Computed values

Na5In3O4 in C2/m / MACE-MPA-0 (machine-learned potential) / unit-cell volume (24 atoms): 469.8 Å³
AlScGe in I4/mmm / PET-OMat-S (machine-learned potential) / unit-cell volume: 218.9 Å³ / number of formula units Z: 4
Sr3Pt in P6322 / r²SCAN+rVV10 / unit-cell volume: 333.4 Å³ / number of formula units Z: 2
VNa3SeS3 in Cc / r²SCAN+rVV10 / unit-cell volume: 709.4 Å³ / number of atoms in the cell: 32
CrGaF6 in R-3 / GGA-PBE / unit-cell volume (hexagonal axes, Z = 3): 300.2 Å³
GaInN2 in P-6m2 / r²SCAN / unit-cell volume: 52.71 Å³ / number of formula units Z: 1
gamma-CuTi / SevenNet-l3i5 (machine-learned potential) / unit-cell volume: 57.54 Å³ / number of atoms in the cell: 4 / volume per atom: 14.39 Å³
In2Hf3 in R-3m / rSCAN / unit-cell volume (hexagonal axes): 323.4 Å³ / number of formula units Z: 3
In3ZnAg4La2 in Amm2 / GGA-PBEsol / unit-cell volume (20 atoms): 458.6 Å³
BiSbS3 in Cm / r²SCAN+D3(BJ) / unit-cell volume: 512.5 Å³ / number of formula units Z: 4
Cd2MgSeTe2 in Imm2 / PET-OMAD-S+D3(BJ) (machine-learned potential) / unit-cell volume (Z = 2): 365.2 Å³ / volume per atom: 30.43 Å³
OsNbSb in F-43m / r²SCAN / unit-cell volume (12 atoms): 238.4 Å³
Co2HfTaTe2 in R3m / r²SCAN+rVV10 / unit-cell volume (hexagonal axes): 391.1 Å³ / number of formula units Z: 3
La2Mg4NiCu in Amm2 / r²SCAN / unit-cell volume (Z = 2): 365.8 Å³
Al2SnGeSb2Te8 in Pm / r²SCAN+rVV10 / unit-cell volume: 424.3 Å³ / number of atoms in the cell: 14
3C-SiC in F-43m / PBE+D3 / unit-cell volume: 83.65 Å³ / number of formula units Z: 4
Co3NbTe4 in P-43m / GGA-PBEsol / unit-cell volume: 174.2 Å³ / number of atoms in the cell: 8 / volume per atom: 21.77 Å³
AlGaP2 in P3m1 / GGA-PBE / unit-cell volume: 83.49 Å³ / number of formula units Z: 1
FeSrNO2 in P4/mmm / GGA-PBE / unit-cell volume (5 atoms): 57.73 Å³
TaCa2ScO6 in P4/mmm / GGA-PBEsol / unit-cell volume: 128.0 Å³ / number of atoms in the cell: 10
CdTe2 in Pnnm / r²SCAN+rVV10 / unit-cell volume (6 atoms): 190.4 Å³ / volume per atom: 31.73 Å³
MgCaP2Te3Se3 in P1 / HSE06+D3 / unit-cell volume (Z = 1): 292.0 Å³
TaCs3S4 in I-42m / rSCAN / unit-cell volume (Z = 2): 732.2 Å³ / volume per atom: 45.76 Å³
La21Mn8Sn7C12 in Fm-3m / r²SCAN / unit-cell volume: 4612 Å³ / number of formula units Z: 4
Cu4AuPd3 in Pmm2 / GGA-PBEsol / unit-cell volume: 106.8 Å³ / number of formula units Z: 1 / volume per atom: 13.35 Å³
anti-CdI2-type Ti2O / GFN1-xTB (tight binding) / unit-cell volume: 37.67 Å³ / number of formula units Z: 1 / volume per atom: 12.56 Å³
Mo2NbAl in Fm-3m / r²SCAN / unit-cell volume (16 atoms): 254.5 Å³
Zr2NbCN2 in I4mm / r²SCAN / unit-cell volume (Z = 2): 143.0 Å³
GaPt2CaSi in I4mm / PET-OMat-S (machine-learned potential) / unit-cell volume: 182.5 Å³ / number of formula units Z: 2
Cs2GeCl2I2 in I4/mmm / GGA-PBEsol / unit-cell volume (14 atoms): 524.6 Å³
Cd2Zn2S3Se in R3m / SevenNet-0 (machine-learned potential) / unit-cell volume (hexagonal axes): 576.0 Å³ / number of formula units Z: 3
PdNi2Pt6Co3 in P-1 / EAM (force field) / unit-cell volume (Z = 1): 158.2 Å³ / volume per atom: 13.19 Å³